Computed values

crystal, symmetry, system, theory, result
Pd₈Se₂S, "C2/m, #12", -, r²SCAN, free-carrier plasma energy without interband screening 3.01 eV; minimum unscreened plasma energy over polarizations 2.04 eV; −Re(ε)/Im(ε) at a wavelength of 633 nm 0.10; solar-weighted absorptance of an optically thick sample 42 %; daylight transmittance of a 10 nm film 25 %; width of the hyperbolic region 0.00 eV
Ca₅Si₂N₆, "C2/m, #12", "Si-on-N antisite, lattice site 4i, frac. coords [0.39, 0, 0.58]", r²SCAN with HSE06 band edges, "zero-phonon transition energy for electron capture by the q = 0 defect 2.04 eV; Franck-Condon shift dFC for capture of an electron by a center of charge 0 0.54 eV; mean phonon energy ħω for electron capture at q = 0 67 meV; S (Huang–Rhys, lower bound) for e⁻ capture at q = 0 8.1; PL band maximum ħω_max for radiative capture of a CBM electron in charge state 0 1.50 eV"